DFT results

## Ca4N2HCl (R-3m)
DFT (PBEsol) results
cell volume per atom: 17.0 Å^3/atom

## hexagonal SrPd5 (0001)/cubic SiGe (110) stack
r2SCAN+rVV10 with HSE06 band edges results
remark: this method failed a lab check: a barrier's change between two metals on one substrate
φBn: 0.842 eV
φBp: 0.166 eV